Calculated properties

We ran r2SCAN meta-GGA on LaYPdGa (Amm2, no. 38) (remark: metallic, and in good metals electrons carry most of the heat) and found that its electronic thermal conductivity from the Wiedemann–Franz law at 300 K is 9.2 W m-1 K-1, its B/G ratio is 2.79, its longitudinal acoustic velocity is 3.90 km/s, its shear-wave speed c_s is 1.92 km/s, its mean sound velocity v_m is 2.16 km/s, its Debye temperature is 219 K and its minimum lattice thermal conductivity is 0.50 W m-1 K-1.
We ran r2SCAN meta-GGA on YPdZnSi2 (I-4m2, no. 119) (remark: metallic, and in good metals electrons carry most of the heat) and found that its electronic thermal conductivity from the Wiedemann–Franz law at 300 K is 59 W m-1 K-1, its B/G ratio is 1.75, its longitudinal acoustic velocity is 5.89 km/s, its shear-wave speed c_s is 3.35 km/s, its mean sound velocity v_m is 3.73 km/s, its Debye temperature is 433 K and its minimum lattice thermal conductivity is 1.1 W m-1 K-1.